First-principles data

1. Pb$_{2}$SnSe$_{2}$Te (P-3m1), (10-10) in-plane biaxial strain of +4.5%: SevenNet-0 (machine-learned potential) minimum optical phonon frequency ω$_{min}$ at the Γ point (imaginary modes negative) -60.68 cm^-1